{"compound": "Ag3 Mg1 Sc4", "space_group": "Pmmm, no. 47", "method": "r2SCAN", "unscreened Drude ħω_p [eV]": 3.81, "lowest unscreened intraband plasma energy over electric-field directions [eV]": 3.48, "lowest plasmon energy [eV]": 11.11, "−Re(ε)/Im(ε) at a wavelength of 633 nm": 0.26, "solar absorptance at zero transmittance [%]": 43, "light transmittance τv of a 10 nm layer [%]": 41}
{"compound": "Cu2 Mn1 Ni1", "space_group": "I-4m2, no. 119", "method": "r2SCAN", "unscreened Drude ħω_p [eV]": 6.33, "lowest unscreened intraband plasma energy over electric-field directions [eV]": 6.01, "lowest plasmon energy [eV]": 11.24, "−Re(ε)/Im(ε) at a wavelength of 633 nm": 0.15, "solar absorptance at zero transmittance [%]": 38, "light transmittance τv of a 10 nm layer [%]": 24}
{"compound": "Ni8 Sc3 Ti1", "space_group": "R3m, no. 160", "method": "r2SCAN", "unscreened Drude ħω_p [eV]": 2.78, "lowest unscreened intraband plasma energy over electric-field directions [eV]": 2.46, "lowest plasmon energy [eV]": 9.72, "−Re(ε)/Im(ε) at a wavelength of 633 nm": 0.80, "solar absorptance at zero transmittance [%]": 33, "light transmittance τv of a 10 nm layer [%]": 23}
{"compound": "Al1 La2 Ru3", "space_group": "P63/mmc, no. 194", "method": "r2SCAN", "unscreened Drude ħω_p [eV]": 3.46, "lowest unscreened intraband plasma energy over electric-field directions [eV]": 3.10, "lowest plasmon energy [eV]": 12.82, "−Re(ε)/Im(ε) at a wavelength of 633 nm": 0.06, "solar absorptance at zero transmittance [%]": 36, "light transmittance τv of a 10 nm layer [%]": 17}
{"compound": "La2 Pt3 Si4 Tc1", "space_group": "P-4m2, no. 115", "method": "r2SCAN", "unscreened Drude ħω_p [eV]": 3.39, "lowest unscreened intraband plasma energy over electric-field directions [eV]": 1.84, "lowest plasmon energy [eV]": 16.25, "solar absorptance at zero transmittance [%]": 47, "light transmittance τv of a 10 nm layer [%]": 26, "hyperbolic bandwidth [eV]": 0.00}
{"compound": "Ca1 Ni1 Sn2", "space_group": "Cmcm, no. 63", "method": "r2SCAN", "unscreened Drude ħω_p [eV]": 4.54, "lowest unscreened intraband plasma energy over electric-field directions [eV]": 4.36, "lowest plasmon energy [eV]": 13.52, "solar absorptance at zero transmittance [%]": 45, "light transmittance τv of a 10 nm layer [%]": 27, "hyperbolic bandwidth [eV]": 0.00}
{"compound": "Mo3 Se3 Tl1", "space_group": "P63/m, no. 176", "method": "r²SCAN+rVV10", "unscreened Drude ħω_p [eV]": 1.75, "lowest unscreened intraband plasma energy over electric-field directions [eV]": 0.14, "lowest plasmon energy [eV]": 0.72, "onset of interband transitions [eV]": 1.80, "above-plasmon transparency window width [eV]": 1.07, "solar absorptance at zero transmittance [%]": 60}
{"compound": "Ga8 Ho3 Ir3", "space_group": "Immm, no. 71", "method": "r2SCAN", "unscreened Drude ħω_p [eV]": 2.99, "lowest unscreened intraband plasma energy over electric-field directions [eV]": 2.23, "lowest plasmon energy [eV]": 14.64, "solar absorptance at zero transmittance [%]": 46, "light transmittance τv of a 10 nm layer [%]": 23, "hyperbolic bandwidth [eV]": 0.00}
{"compound": "Rb4InGe3Br12", "space_group": "Im-3m", "method": "r²SCAN+rVV10", "unscreened Drude ħω_p [eV]": 1.87, "lowest plasmon energy [eV]": 0.74, "onset of interband transitions [eV]": 1.44, "above-plasmon transparency window width [eV]": 0.71, "solar absorptance at zero transmittance [%]": 77, "light transmittance τv of a 10 nm layer [%]": 52}
{"compound": "Br6 K2 Mg1", "space_group": "C2/m, no. 12", "method": "r²SCAN+rVV10", "unscreened Drude ħω_p [eV]": 3.51, "lowest unscreened intraband plasma energy over electric-field directions [eV]": 0.04, "lowest plasmon energy [eV]": 3.69, "onset of interband transitions [eV]": 7.28, "above-plasmon transparency window width [eV]": 3.59, "−Re(ε)/Im(ε) at a wavelength of 633 nm": 0.90}
{"compound": "Co2 Cu1 Se4", "space_group": "C2/m, no. 12", "method": "r2SCAN", "unscreened Drude ħω_p [eV]": 2.90, "lowest unscreened intraband plasma energy over electric-field directions [eV]": 2.19, "lowest plasmon energy [eV]": 21.13, "solar absorptance at zero transmittance [%]": 48, "light transmittance τv of a 10 nm layer [%]": 24, "hyperbolic bandwidth [eV]": 0.00}
{"compound": "Ag2 Mn1 Pt5", "space_group": "I4/mmm, no. 139", "method": "r2SCAN", "unscreened Drude ħω_p [eV]": 4.68, "lowest unscreened intraband plasma energy over electric-field directions [eV]": 3.34, "−Re(ε)/Im(ε) at a wavelength of 633 nm": 0.46, "solar absorptance at zero transmittance [%]": 31, "light transmittance τv of a 10 nm layer [%]": 20, "hyperbolic bandwidth [eV]": 0.00}